| compound | space group | case | method | remark | result |
|---|---|---|---|---|---|
| Ca$_2$CrTaO$_6$ | C2/m | - | HSE06 | - | computed band gap E$_g$ 4.1 eV |
| CrVN | P4/nmm | - | r2SCAN | - | crystallographic density D$_x$ 6.50 g/cm3; E$_{hull}$ (compound itself excluded from the hull) 72 meV atom⁻¹; E$_{coh}$ per atom 5.15 eV atom⁻¹; electronic DOS g(E$_F$) 0.72 per eV per atom |
| HfTiSnO$_6$ | Pna2$_1$ | - | r2SCAN | - | computed min. direct gap 3.65 eV |
| ScSnSbTe$_4$ | R3m | - | HSE06 | - | computed smallest direct gap 0.695 eV |
| magnesium telluride (MgTe) | R3m | - | r2SCAN and r2SCAN+rVV10 | - | ε$_{inf}$ 4.96; ionic dielectric constant 2.26; refraction index 2.23; Δn 0.015; reflectivity below the band gap 0.145; electronic polarizability 9.08 Å³ per formula unit |
| Mg2Mo3O8 | P63mc | Si substituting for O (next to 2 Mg and 2 Mo), 1 in 16 | WC | doubtful: the cells may differ in a second way, such as a distortion that only some of them made, so their differences needn't come from the stated change | near-Fermi-level density of states (DOS, window half-width ≈ 0.4 eV) 0.211 states/eV per atom |
| Zn$_2$O | I$\bar{4}$m2 | - | r2SCAN | - | ΔE$_f$ -0.8 eV atom⁻¹ |
| Gd$_3$ScO$_6$ | Cmc2$_1$ | - | HSE06 | - | computed band gap E$_g$ 5.2 eV |